Calculated properties

r²SCAN predicts that CaIrZn11 in C2/m has an energy above hull of 33 meV/atom, a cohesive energy of 2.17 eV/atom, a states at Fermi level of 0.36 per eV per atom, an unenhanced Sommerfeld coefficient of 11.0 mJ/(mol K²), a density of 7.89 g/cm³ and a formation energy with spin-orbit coupling of -0.217 eV/atom.
r²SCAN+rVV10 predicts that Sr₄As₂O in I4/mmm, #139 has a vibrational entropy (50 K) of 43.4 J/(mol K), a vibrational entropy (100 K) of 114.1 J/(mol K), a vibrational entropy (200 K) of 213.5 J/(mol K), a vibrational entropy (298 K) of 277.9 J/(mol K), a vibrational entropy (600 K) of 396.9 J/(mol K) and a vibrational entropy (1000 K) of 485.1 J/(mol K).
r²SCAN, harmonic gives Li2Rh in P6/mmm a ratio of the lowest phonon gap's upper edge to its lower (1 if there is no gap) by r2SCAN of 1, a zero-point energy by r2SCAN of 49.6 meV per atom and a vibrational entropy at 298 K by r2SCAN of 73.5 J/(mol K).
PBEsol+DMFT predicts that hexagonal divanadium nitride (V2N) has an electronic heat capacity coefficient γ of 4.941 mJ/(mol K²).
PBEsol+DMFT gives BiVSe4 in C2/m (on the lattice of BiTaSe4) an electronic heat capacity coefficient γ of 8.046 mJ/(mol K²).
r²SCAN gives Ba₃PuNb₂O₉ in P-3m1, #164 an energy above hull of 17 meV/atom, a cohesive energy of 6.37 eV/atom, a states at Fermi level of 0.19 per eV per atom, an unenhanced Sommerfeld coefficient of 6.6 mJ/(mol K²), a density of 7.22 g/cm³ and a formation energy with spin-orbit coupling of -3.185 eV/atom.
r²SCAN predicts that Ni₂PdGa₂ in P4/mbm, #127 has an energy above hull of 83 meV/atom, a cohesive energy of 4.20 eV/atom, a states at Fermi level of 0.47 per eV per atom, an unenhanced Sommerfeld coefficient of 5.60 mJ/(mol K²) and a density of 9.40 g/cm³.
r²SCAN, harmonic, at constant volume gives NbFeB3 in Cmcm a harmonic heat capacity at 298 K by r2SCAN of 83.5 J/(mol K).
harmonic phonons in HSE06 (as a correction to r²SCAN's) gives antifluorite potassium monoxide (K2O) a vibrational entropy at 298 K by HSE06 of 103.5 J/(mol K), a harmonic heat capacity at 298 K by HSE06 of 70.5 J/(mol K), a ratio of the lowest phonon gap's upper edge to its lower (1 if there is no gap) by HSE06 of 1, a highest phonon at Γ without the LO shift by HSE06 of 205 cm⁻¹, a most imaginary phonon (negative, or 0 if there is none) by HSE06 of 0 cm⁻¹ and a lowest optical phonon at Γ (negative if imaginary) by HSE06 of 156 cm⁻¹. In experiments on it, the standard entropy is 94 J/(mol K) (298 K) and the heat capacity is 77.4 J/(mol K) (298.15 K).
r²SCAN predicts that IrZn₂ in P4/mmm, #123 has an energy above hull of 28 meV/atom, a cohesive energy of 3.62 eV/atom, a states at Fermi level of 0.31 per eV per atom, an unenhanced Sommerfeld coefficient of 2.22 mJ/(mol K²), a density of 10.69 g/cm³ and a formation energy with spin-orbit coupling of -0.260 eV/atom.
PBEsol+DMFT gives MgLaPd₂Al in I-4m2, #119 an electronic heat capacity coefficient γ of 6.175 mJ/(mol K²).
r²SCAN predicts that zinc monoarsenide (ZnAs) in P-1, #2 has an energy above hull of 46 meV/atom, a cohesive energy of 2.35 eV/atom, a states at Fermi level of 0.04 per eV per atom, an unenhanced Sommerfeld coefficient of 0.20 mJ/(mol K²) and a density of 5.60 g/cm³.